Calculated properties

r2SCAN meta-GGA gives Ba3Sn3N4 [C2] a unit cell volume of 2041 Å³ and a number of formula units Z of 8.
HSE06 hybrid DFT predicts that Ag2ZnSnTe4 [I-4] has a conventional cell volume of 518.9 Å³ and a number of atoms in the cell of 16.